With r2SCAN and r2SCAN+rVV10, we obtain for Zn₃TeSe₂ (Cc) a static dielectric constant of 10. Calculations on KNbOBr₂Cl₂ (C2) with r2SCAN with spin–orbit coupling yield a valence spin splitting of 36 meV, a valence spin splitting coefficient α of 0.34 eV Å and a conduction spin splitting of 4 meV.